formula, symmetry, case, theory, remark, result
Cu3(TeO3)Cl3, P-1, -, r2SCAN, -, valence-band separation E_v1 − E_v2 within the VBM spin channel 0.00 eV
Sr2VO4Cl, Pbcm, -, r2SCAN, -, distance between the nearest vanadium and oxygen atoms 1.71 Å; distance between the nearest strontium and oxygen atoms 2.53 Å; distance between the nearest strontium and chlorine atoms 2.97 Å
Sn2Mg2SSe3, P3m1, -, r2SCAN, doubtful, hole effective mass (harmonic mean over directions) 0.557 m_e
CuTeCl5, P-1, -, r2SCAN+U+rVV10, -, volume 25.3 Å³ per atom
"I-42d MgGeP2(001) on P-4m2 AlInP2(001) [zincblende (100)], fit 2", -, -, r2SCAN+rVV10 with dielectric-dependent hybrid r2SCAN band edges, not checked against measurements, ΔE_v (film relative to the substrate) 0.01 eV; ΔE_c (film relative to the substrate) -0.09 eV
"Ti3Al (0001) (P63/mmc)/LaOF (100) (P4/nmm) stack, fit 2", -, -, r2SCAN+rVV10, -, minimum distance across the interface d_min 1.92 Å; interface dipole potential step ΔV 2.94 eV
AgP3O9, C2221, absolute temperature 300 K, r2SCAN, -, intragrain lattice thermal conductivity along a for a grain size of 100 nm 1.3 W/m-K; lattice contribution to the thermal conductivity along b within one grain of size 100 nm 1.5 W/m-K; κ_L along c in a single 100 nm grain 1.5 W/m-K
Y4Cu3Zn, P4/mmm, -, BEEF-vdW, -, DOS within ~0.4 eV of E_F 0.795 states/eV per atom
C10H10CoF6O5, P-1, -, r2SCAN+rVV10, -, energy above the convex hull 258 meV per atom; E_coh per atom 4.74 eV/atom; volumetric mass density 1.97 g/cc
CeP5O14, Pmna, -, r2SCAN+U, -, calculated bandgap energy 2.05 eV
YNi3Ge2, C2/m, -, r2SCAN, -, plasma frequency ω_p 2.69 eV; rms Fermi velocity ⟨v_F²⟩^(1/2) 2.93 ×10⁵ m/s; product of resistivity and mean free path 21.4 ×10⁻¹⁶ Ω m²; minimum plasma frequency 2.38 eV; maximum plasma frequency 3.03 eV; ρ × λ (best axis) 16.6 ×10⁻¹⁶ Ω m²
Ir0.746Pt0.254, Fm-3m, random solid solution, r2SCAN, -, mean separation between nearest-neighbor iridium atoms 2.72 Å; mean nearest-neighbour Ir–Pt distance 2.75 Å; mean separation between nearest-neighbor platinum atoms 2.76 Å